We ran r²SCAN+rVV10 on Nd4S3Br6 (No. 15) (remark: without LO-TO splitting) and found that its top zone-centre optical mode is 320 cm⁻¹. We ran DFT (r2SCAN) on Li2Ba2RuO6 (No. 12) and found that its net magnetic moment μ is 0.18 μB/atom. We ran r²SCAN+rVV10 on a (100)-oriented surface of rubidium germanium chloride (No. 33) and found that its γ_surf is 0.21 J m⁻². When AgAu2Zn (No. 65) is calculated with DFT (r2SCAN), the theoretical energy gap is 0.00 eV. When Li4IClBr2 (No. 82) is calculated with HISS, the theoretical energy gap is 6.04 eV. When NaNbSeS (No. 186) (at 300 K) is calculated with DFT (r2SCAN), the cubic anharmonic force as a percentage of the harmonic force at classical thermal displacements is 15, the percent 4-phonon contribution to τ⁻¹ of heat-carrying phonons is 6 and the off-diagonal contribution to lattice thermal conductivity in percent is 1. We ran hybrid DFT (HSE06) on ScHS (P-6m2) and found that its theoretical energy gap is 1.71 eV. We ran DFT (r2SCAN) on a (01-12)-oriented surface of LaPaO4 (No. 166) and found that its surface IE (semilocal DFT) is 6.41 eV and its semilocal electron affinity χ = E_vac − E_C is 2.77 eV. We ran DFT (r2SCAN) on La2MnZn3Ge4 (No. 115) and found that its net magnetic moment μ is 0.00 μB/atom. When calcium thioaluminate (No. 97) is calculated with DFT (r2SCAN), the lowest optical-branch frequency at the BZ center (negative for an imaginary mode) is 74.52 cm⁻¹, the average κ_L at 300 K is 3.019 W m-1 K-1, the in-plane (⊥ c) lattice thermal conductivity at 300 K is 1.380 W m-1 K-1, the κ_L,c(300 K) is 6.296 W m-1 K-1 and the orientation-averaged phonon thermal conductivity at 300 K for isotopically pure material is 3.039 W m-1 K-1. We ran r²SCAN+rVV10 on CuGaGeTe4 (No. 82) and found that its average Bader charge of Cu is 0.20 e, its average Bader charge of Ga is 0.65 e, its average Bader charge of Ge is 0.41 e and its average Bader charge of Te is -0.32 e. When Mg5Pt6Au (Immm) is calculated with DFT (r2SCAN), the enthalpy of formation is -0.79 eV/atom. When ScNbRh6 (Fm-3m) is calculated with DFT (r2SCAN), the reflectance (λ = 450 nm) is 62 %, the reflectance (λ = 550 nm) is 66 %, the reflectance (λ = 633 nm) is 67 % and the reflectance (λ = 650 nm) is 67 %. When CaPd5C3 (No. 147) is calculated with DFT (r2SCAN), the cell volume per atom is 13.7 Å3/atom. When TlCa3I8 (No. 166) is calculated with r²SCAN+rVV10, the D(E_F) is 0.33 per eV per atom. When FrAlTe2 (No. 194) is calculated with hybrid DFT (HSE06), the enthalpy of formation is -0.70 eV/atom.